First-principles data

WBeB₄ (P-6m2) was studied in DFT-r2SCAN, where its conventional cell volume (6 atoms) equals 48.12 Å³.
Within r2SCAN+rVV10, CsKSn₂Bi₂ (P3m1) is found to have a cell volume of 241.1 Å³ and a number of atoms in the cell of 6.
GaAl₂B₂N₅ (Cm) was studied in DFT (LDA), where its unit cell volume (20 atoms) equals 168.7 Å³.
L10 NiPt (P4/mmm) was studied in DFT-r2SCAN, where its volume of the unit cell equals 26.22 Å³, its number of formula units Z equals 1 and its volume per atom equals 13.11 Å³.
CsSmSe₂ (R-3m) was studied in r2SCAN+rVV10, where its unit-cell volume (hexagonal axes) equals 398.4 Å³ and its number of formula units Z equals 3.
P₈Te₃ (R-3m) was studied in r2SCAN+D4, where its cell volume (hexagonal axes, Z = 3) equals 685.4 Å³.
Within HSE12, Cu2In3Sn2 (C2/m) is found to have a cell volume V of 305.1 Å³ and a number of atoms in the cell of 14.
Within MACE-MPA-0 (machine-learned potential), BaCu₂PdO₄ (Ama2) is found to have a unit cell volume of 420.9 Å³ and a number of formula units Z of 4.